Simulation summary

| Compound | Space group | Case | measured | Method | Remark | Result |
|---|---|---|---|---|---|---|
| MoPt2Ge2Si | Pmc21 | - | - | r2SCAN | - | L* (CIELAB colour) 74; color coordinate a* 1; CIELAB b* 0.00; chroma C* 1 |
| AgAlTeS | Cc | hole carriers | - | r2SCAN+SOC | - | (S²σ/τ)_max at room temperature 18 ×10¹⁰ W/(m K² s); (S²σ/τ)_max at T = 600 K 28 ×10¹⁰ W/(m K² s); (S²σ/τ)_max at T = 900 K 30 ×10¹⁰ W/(m K² s) |
| PtSnSe4 | C2/m | electron transport | - | r2SCAN+SOC | The undoped crystal's own electrons and holes change the coefficient by 10 μV/K or more up to 10¹⁸ per cm³ at 600 K and up to 10¹⁹ at 900 K, and the second set's often at heavier doping and lower temperature too. Those values hang on the gap, and on giving electrons and holes the same relaxation time. r2SCAN usually makes a gap too narrow. HSE06 gives these bands a gap of 0.99 eV | Seebeck coefficient at 900 K and a carrier concentration of 1e+18 cm⁻³ -92 μV K⁻¹; Seebeck coefficient at 900 K and a carrier concentration of 1e+19 cm⁻³ -499 μV K⁻¹; Seebeck coefficient at 900 K and a carrier concentration of 1e+20 cm⁻³ -364 μV K⁻¹; Seebeck coefficient at 900 K and a carrier concentration of 1e+21 cm⁻³ -176 μV K⁻¹ |
| Fr2MgF4 | I4/mmm | - | - | r2SCAN | - | electron DOS mass mde 0.38 m0; 300 K effective density of conduction-band states NC 5.8e+18 cm⁻³; energy separation to the next conduction band 0.99 eV; hole effective mass mh* 2.9 m0; hole DOS effective mass 9.8 m0; effective density of states at the valence band edge at room temperature 7.7e+20 cm⁻³ |
| LuOs2Al10 | Cmcm | - | - | r2SCAN | - | EFG tensor eigenvalue Vzz for Lu -4.90 ×10²¹ V/m²; EFG asymmetry parameter η at the Lu site 0.87; magnitude of the Lu quadrupole coupling constant 414 MHz; highest Lu NQR frequency 81.4 MHz |
| KCN | Pmmn | - | KCN (NaCl type, Fm-3m): bulk modulus = 14.3 GPa | vdW-DF3-opt2 | - | incompressibility 19 GPa |
| PtSbP | P21/c | - | - | r2SCAN | - | Fermi-level density of states g(EF) in the presence of SOC 0.07 per eV per atom |
| Cs2RbGdF6 | Fm-3m | - | - | r2SCAN | - | local magnetic moment on Gd 6.83 μB |
| Tb5AsSe5 | C2/m | - | - | r2SCAN+rVV10 | 4f moments left out | net spin moment 0.00 Bohr magnetons per atom |
| Mn2Co3Al(10-12) surface | P-3m1 | - | - | r2SCAN | - | surface energy 2.33 J m⁻² |
| YbAu2 | P6/mmm | - | - | HSE12s | - | density of states within about 0.2 eV of the Fermi energy 0.238 states/eV per atom; mean magnitude of the group velocity on the Fermi surface 11.29 10⁵ m/s |
| HfGaAl | Imma | - | - | r2SCAN | - | 3p-projected electron count per Al site in the occupied bands 2.2; occupied Al 3p band center relative to the Fermi level -4.46 eV |
| Ti3WC4 | I4/mmm | - | - | r2SCAN | - | ωp 5.22 eV; Fermi velocity vF (rms) 6.21 ×10⁵ m/s; electrical resistivity times electron MFP 11.6 ×10⁻¹⁶ Ω m²; lowest plasma frequency ωp 4.11 eV; maximum plasma energy ħω_p 5.69 eV; electrical resistivity times electron mean free path (ρ·λ) for transport along the best axis 9.92 ×10⁻¹⁶ Ω m² |
| La2SnI8 | C2/m | - | - | r2SCAN+rVV10 | - | computed band gap 1.99 eV |
| ZnGa2SiAs4 | I-4 | - | - | r2SCAN | - | crystal density 5.00 g/cc; ΔE vs. competing phases 10 meV/atom; cohesive energy per atom 3.27 eV per atom |
| LuScCu2O2Se2 | P4mm | - | - | mBJ | - | 50th-percentile optical transition energy 5.928 eV |
| AlO(OH) | Cmc21 | - | - | r2SCAN+rVV10 and r2SCAN | signs depend on the cell's orientation | piezoelectric coefficient d15 -0.5 pC/N; piezoelectric coefficient d24 -9.3 pC/N; piezoelectric coefficient d31 -0.2 pC/N; piezoelectric coefficient d32 -5.6 pC/N; piezoelectric coefficient d33 -0.2 pC/N |
| Ga3Al2P2Sb3 | I-4m2 | sheared by +4.5% between the [110] and [001] axes | - | HSE06 | - | average nearest-neighbour interatomic distance 2.492 angstrom; shortest bond length from Al to its first coordination sphere 2.418 angstrom; longest center-to-vertex distance in the Al coordination polyhedron 2.642 angstrom |
| NaSn2(PO4)3 | R-3c | O vacancy, site 36f at 0.02 0.19 0.91 | - | HSE06 | - | (0/2+) thermodynamic transition level above the valence band edge 2.38 eV; (0/2+) thermodynamic transition level below the conduction band edge 2.98 eV |
| NiRh7 | Fm-3m | - | - | r2SCAN | metallic, and in good metals electrons carry most of the heat | Pugh's ratio B/G 1.80; longitudinal elastic wave velocity (vl) 6.22 km/s; transverse sound velocity 3.52 km/s; average speed of sound 3.91 km/s; θD 489 K; minimum lattice thermal conductivity κ_min 1.3 W m⁻¹ K⁻¹ |
| CsErCdTe3 | Cmcm | Dy on Cd's site | - | HSE06 | further charges may be stable; 4f levels left out | (0/1+) thermodynamic transition level above the valence band edge 1.85 eV; (0/1+) thermodynamic transition level below the conduction band edge 0.34 eV |
| vertical molybdenum ditelluride/palladium disulfide heterostructure of monolayers | - | - | - | r2SCAN+rVV10 | - | E_bind 16.8 meV/Å^2; van der Waals gap 3.46 angstrom; interface dipole -0.0488 eV |
| lithium sulfide (110) (Fm-3m) deposited on BST50(110) (I4mm) [perovskite (100)], coincidence cell 2 | - | - | - | r2SCAN+rVV10 | - | work of separation 1.16 J m⁻²; shortest nearest-neighbour distance across the interface 2.08 angstrom; interface dipole 0.307 eV |
| InO | I4/mmm | - | - | r2SCAN | - | incompressibility 96 GPa |
| RbNa2NpCl6 | R3 | - | - | r2SCAN+rVV10 | - | energy above the convex hull 62 meV/atom; cohesive energy per atom 3.88 eV per atom; crystal density 3.35 g/cc; formation energy with SOC -2.264 eV per atom |
| Zr10GeBi6 | P-31m | - | - | r2SCAN | - | σ_abs/V for a small spherical nanoparticle in water at λ = 400–700 nm 15 μm²/μm³; σ_abs/V for a small spherical nanoparticle in water at λ = 700–1350 nm 5.0 μm²/μm³ |
| tetragonal TlSe | I4/mcm | at T = 300 K | - | r2SCAN+rVV10 | - | intragrain lattice thermal conductivity along a for a grain size of 100 nm 0.33 W m⁻¹ K⁻¹; b-axis lattice thermal conductivity of a single 100 nm grain 0.33 W m⁻¹ K⁻¹; lattice thermal conductivity along the c axis within a single 100 nm grain 0.88 W m⁻¹ K⁻¹ |
| RbPb2BiO4 | C2 | - | - | r2SCAN | - | energy above the convex hull 33 meV/atom; cohesive energy per atom 3.83 eV per atom; crystal density 7.65 g/cc; formation energy with SOC -1.220 eV per atom |
| Co2VO3(PO4) | Cm | - | - | r2SCAN+U and HSE06 | - | low-frequency dielectric constant 12.0 |
| TiNb2Rh3 | Cmmm | - | - | r2SCAN | - | ε1 at 633 nm 1.3; optical dielectric constant (imaginary part, 633 nm) 29 |
| Ba3SrIr | Cc | - | - | r2SCAN+rVV10 | - | total spin moment (SOC included) 0.26 μB per formula unit |
| NaLiIn2Cl4 | P1 | - | - | r2SCAN+rVV10 | - | nearest-neighbour Li–Cl distance 2.36 angstrom; nearest-neighbour Na–Cl distance 2.63 angstrom; nearest-neighbour In–Cl distance 2.78 angstrom |